DFT results

crystal	method	result
KTbS2(0001) [R-3m]/magnesium iodide (0001) [P-3m1]	r2SCAN+rVV10	work of separation 0.175 J/m²; shortest distance across 3.65 Å; interface dipole -0.387 eV
C14 Laves phase TmRu2	r²SCAN	density 12.00 g/cm³; energy above competing phases -93 meV/atom; states at Fermi level 0.99 per eV per atom